{"formula": "rhombohedral NaLi2NpCl6", "sg": "R3", "xc": "DFT-r2SCAN", "magnetic moment [μB per formula unit]": 4.0}
{"formula": "tetragonal Cu4MnTe4", "sg": "I-42m", "xc": "DFT-r2SCAN", "magnetic moment [μB per formula unit]": 3.66}
{"formula": "rhombohedral NHF6", "sg": "R3m", "xc": "r2SCAN+rVV10", "magnetic moment [μB per formula unit]": 0.00}
{"formula": "Mo2Mn2Fe2Si5", "sg": "Ibam", "xc": "DFT-r2SCAN", "magnetic moment [μB per formula unit]": 0.00}